r2SCAN meta-GGA run on InScO3 [P63/mmc], T = 600 K finished: size of cubic forces relative to harmonic forces in per cent for classical thermal motion = 23, Γ_4ph as a percentage of Γ_total for heat-carrying phonons = 9, tunnelling contribution as a percentage of thermal conductivity = 9
r2SCAN+U run on NiZnP4O12 [C2/c], T = 300 K finished: size of cubic forces relative to harmonic forces in per cent for classical thermal motion = 13
r2SCAN meta-GGA run on monoclinic samarium oxymolybdate, T = 600 K finished: size of cubic forces relative to harmonic forces in per cent for classical thermal motion = 20, Γ_4ph as a percentage of Γ_total for heat-carrying phonons = 9, tunnelling contribution as a percentage of thermal conductivity = 39
r2SCAN meta-GGA run on Ca2BeSi2O7 [P-421m], at 600 K finished: size of cubic forces relative to harmonic forces in per cent for classical thermal motion = 19, Γ_4ph as a percentage of Γ_total for heat-carrying phonons = 26, tunnelling contribution as a percentage of thermal conductivity = 41
r2SCAN+rVV10 run on In2CaAs2 [R-3m], T = 300 K finished: size of cubic forces relative to harmonic forces in per cent for classical thermal motion = 21, Γ_4ph as a percentage of Γ_total for heat-carrying phonons = 7, tunnelling contribution as a percentage of thermal conductivity = 2
r2SCAN meta-GGA run on theta-copper dialuminide [I4/mcm], T = 300 K finished: size of cubic forces relative to harmonic forces in per cent for classical thermal motion = 21, Γ_4ph as a percentage of Γ_total for heat-carrying phonons = 7, tunnelling contribution as a percentage of thermal conductivity = 4
r2SCAN+rVV10 run on BaSiAs2 [I-42d], T = 300 K finished: size of cubic forces relative to harmonic forces in per cent for classical thermal motion = 19, Γ_4ph as a percentage of Γ_total for heat-carrying phonons = 10, tunnelling contribution as a percentage of thermal conductivity = 6
r2SCAN+U run on MnSbO4 [Cmmm], at 600 K finished: size of cubic forces relative to harmonic forces in per cent for classical thermal motion = 19, Γ_4ph as a percentage of Γ_total for heat-carrying phonons = 11, tunnelling contribution as a percentage of thermal conductivity = 2
r2SCAN+rVV10 run on VAlLa3Se7 [P63], T = 600 K finished: size of cubic forces relative to harmonic forces in per cent for classical thermal motion = 25, Γ_4ph as a percentage of Γ_total for heat-carrying phonons = 8, tunnelling contribution as a percentage of thermal conductivity = 27
r2SCAN+rVV10 run on GeSbTe3 [R-3], T = 300 K finished: size of cubic forces relative to harmonic forces in per cent for classical thermal motion = 19, Γ_4ph as a percentage of Γ_total for heat-carrying phonons = 8, tunnelling contribution as a percentage of thermal conductivity = 6
r2SCAN+rVV10 run on Sc5AgTe8 [F-43m], T = 300 K finished: size of cubic forces relative to harmonic forces in per cent for classical thermal motion = 22, Γ_4ph as a percentage of Γ_total for heat-carrying phonons = 13, tunnelling contribution as a percentage of thermal conductivity = 6
r2SCAN meta-GGA run on bowieite (rhodium sesquisulfide), T = 300 K finished: size of cubic forces relative to harmonic forces in per cent for classical thermal motion = 11, Γ_4ph as a percentage of Γ_total for heat-carrying phonons = 2, tunnelling contribution as a percentage of thermal conductivity = 1